First-principles data

* Ba-Zn-Sn compound BaZnSn (P6_3/mmc), (11-20) slab, 9.3 Å film: r²SCAN E_surf 0.72 J m-2
* GeSb2Se4(0001) surface (R-3m), Se-terminated, with Sb beneath: r2SCAN+rVV10 E_surf 0.16 J m-2
* thorium germanide (Th2Ge) (I4/mcm), (310) slab: r²SCAN E_surf 1.50 J m-2
* KNaNdTaO5(001) surface (P4/nmm): r²SCAN E_surf 0.64 J m-2
* cesium strontium cadmium telluride (Cs4SrCdTe4) (I222), (010) slab: r2SCAN+rVV10 E_surf 0.18 J m-2
* barium copper selenide (BaCu2Se2) (P-3m1), (11-20) slab, 10.4 Å film: r2SCAN+D4 (remark: doubtful: it includes the strain energy of another functional's geometry) E_surf 0.41 J m-2
* hafnium palladium silicide (HfPdSi) (P-62m), (10-10) slab, 13.2 Å film: HISS (remark: doubtful: it includes the strain energy of another functional's geometry) E_surf 2.11 J m-2
* Mg-Au-Ga compound MgAu8Ga2 (C2/m), (110) slab, 7.7 Å film: optB88-vdW (remark: doubtful: it includes the strain energy of another functional's geometry) E_surf 0.94 J m-2
* Y-Ni-Zn compound YNi3Zn9 (C2/m), (001) slab, another cut, no spin: r²SCAN E_surf 1.33 J m-2
* Sr8P5F (P1), (001) surface: r2SCAN+rVV10 E_surf 0.72 J m-2
* Ca2GeO4 (P-3m1), (02-21) surface: r²SCAN (remark: may be polar) E_surf 1.19 J m-2
* VO2Cl(111) surface (P4/n): r2SCAN+rVV10 (remark: perhaps lowered by a distortion) E_surf 0.19 J m-2